Within PET-MAD-S 1.6 (machine-learned potential), Fr<sub>2</sub>K<sub>2</sub>OBrCl [I4mm, tetragonal] is found to have a conventional cell volume of 502.9 Å³, a number of atoms in the cell of 14 and a volume per atom of 35.92 Å³.
HgZnS<sub>2</sub> [P6<sub>3</sub>mc, hexagonal] was studied in PET-OMAD-S (machine-learned potential), where its unit-cell volume equals 176.7 Å³, its number of formula units Z equals 2 and its volume per atom equals 22.09 Å³.
Within r²SCAN, InAlO<sub>3</sub> [R3c, rhombohedral] is found to have a unit cell volume (hexagonal axes, Z = 6) of 305.0 Å³ and a volume per atom of 10.17 Å³.
Within r²SCAN, Rh<sub>2</sub>CuSn<sub>4</sub> [R-3m, rhombohedral] is found to have a cell volume (hexagonal axes, Z = 3) of 420.0 Å³.
Within r²SCAN, Ta<sub>2</sub>Ga<sub>3</sub>Al<sub>4</sub> [C2/m, monoclinic] is found to have a unit-cell volume of 284.9 Å³ and a number of atoms in the cell of 18.
VN [Fm-3m, cubic] was studied in DFT-LDA, where its conventional cell volume (8 atoms) equals 66.28 Å³ and its volume per atom equals 8.285 Å³.
Within r²SCAN, Ru2Al3 [I4/mmm] is found to have a volume of the unit cell of 135.2 Å³ and a number of atoms in the cell of 10.
Within r²SCAN, VPd2Cu [P4/mmm] is found to have a unit cell volume of 54.29 Å³ and a number of atoms in the cell of 4.
Within r²SCAN, KLiI2 [Pna21] is found to have a volume of the unit cell of 615.5 Å³, a number of formula units Z of 4 and a volume per atom of 38.47 Å³.
Zn3Sb2 [C2/m] was studied in r2SCAN+rVV10, where its volume of the unit cell equals 494.2 Å³, its number of formula units Z equals 4 and its volume per atom equals 24.71 Å³.
Within r²SCAN, Ta<sub>2</sub>Ni<sub>3</sub>Ga [P6<sub>3</sub>/mmc, hexagonal] is found to have a volume of the conventional unit cell of 158.5 Å³, a number of formula units Z of 2 and a volume per atom of 13.21 Å³.
Within r²SCAN, VCo<sub>2</sub>Pt<sub>8</sub> [C2/m, monoclinic] is found to have a cell volume (22 atoms) of 318.1 Å³.
Within GGA-PBE, TiNi<sub>4</sub>As<sub>2</sub> [P4<sub>2</sub>/mnm, tetragonal] is found to have a volume of the conventional unit cell of 183.4 Å³ and a number of atoms in the cell of 14.
Within PET-OMat-S (machine-learned potential), cubic KCdF<sub>3</sub> [Pm-3m, cubic] is found to have a unit-cell volume (Z = 1) of 89.24 Å³.
InGaScAlO<sub>6</sub> [Cm, monoclinic] was studied in MACE-MPA-0 (machine-learned potential), where its volume of the unit cell equals 243.4 Å³ and its number of atoms in the cell equals 20.
Within r2SCAN+rVV10, Cs2HfSeS2 [Cmcm] is found to have a unit cell volume (Z = 4) of 806.9 Å³.
BN [P-6m2, hexagonal] was studied in r2SCAN+rVV10, where its unit cell volume equals 35.23 Å³, its number of formula units Z equals 2 and its volume per atom equals 8.807 Å³.
Within GGA-PBEsol, Ta3AuC2As [P21/m] is found to have a conventional cell volume of 198.0 Å³, a number of formula units Z of 2 and a volume per atom of 14.14 Å³.
Within SevenNet-l3i5 (machine-learned potential), B1 NpS is found to have a cell volume (8 atoms) of 168.8 Å³.
Within r²SCAN, Sr<sub>2</sub>Au<sub>3</sub>ZnGe<sub>4</sub> [P-4m2, tetragonal] is found to have a cell volume of 211.6 Å³ and a number of atoms in the cell of 10.
Within r²SCAN, Zr<sub>2</sub>NbN<sub>3</sub> [P-3m1, trigonal] is found to have a unit cell volume of 69.53 Å³, a number of formula units Z of 1 and a volume per atom of 11.59 Å³.
Within MACE-MPA-0 (machine-learned potential), Ba<sub>2</sub>SrHf<sub>3</sub>O<sub>9</sub> [Cmmm, orthorhombic] is found to have a cell volume (30 atoms) of 439.3 Å³.
Sn3Pb6Si5 [R3m] was studied in GGA-PBEsol, where its conventional cell volume (hexagonal axes, 42 atoms) equals 1316 Å³.
Within rev-vdW-DF2, SnGeSe<sub>2</sub> [Pmn2<sub>1</sub>, orthorhombic] is found to have a unit cell volume of 203.4 Å³, a number of atoms in the cell of 8 and a volume per atom of 25.43 Å³.
Pb4GeSeTe4 [R3m] was studied in MACE-MPA-0 (machine-learned potential), where its conventional cell volume (hexagonal axes) equals 985.6 Å³ and its number of atoms in the cell equals 30.
Mn<sub>2</sub>Ni<sub>4</sub>CuSb [I4/mmm, tetragonal] was studied in r²SCAN, where its volume of the unit cell (16 atoms) equals 204.3 Å³.
Within r2SCANh, HfW2O8 [C2/c] is found to have a volume of the conventional unit cell of 571.6 Å³ and a number of formula units Z of 4.
In<sub>3</sub>GaSb<sub>4</sub> [P-43m, cubic] was studied in GGA-PBEsol, where its cell volume (8 atoms) equals 264.7 Å³.
Within r²SCAN, CuCrHfS<sub>4</sub> [P2, monoclinic] is found to have a unit cell volume (14 atoms) of 259.1 Å³.
Ba<sub>4</sub>La<sub>4</sub>Cu<sub>4</sub>O<sub>9</sub>(BO<sub>3</sub>)<sub>3</sub> [Pmm2, orthorhombic] was studied in r²SCAN, where its unit cell volume equals 474.2 Å³ and its number of formula units Z equals 1.
MnCo<sub>15</sub> [Pm-3m, cubic] was studied in vdW-DF2, where its cell volume (Z = 1) equals 190.9 Å³.
Within HISS+SOC, Ba<sub>2</sub>HgS<sub>2</sub>Br<sub>2</sub> [C2/m, monoclinic] is found to have a unit-cell volume of 541.1 Å³ and a number of formula units Z of 2.